With DFT (r2SCAN), we obtain for MgTaNb2 (Cmme, #67) a unit-cell volume (Z = 4) of 299.5 Å³ and a volume per atom of 18.72 Å³.